CdAlSbSe (I212121); a fit to the RPA's screening (on r2SCAN's bands); screening parameter 1.14 Å⁻¹